r²SCANh gives MnIn7Ga24N32 (space group P-43m) (remark: the magnetic order is undecided) a magnetic moment per formula unit of 4.00 μB.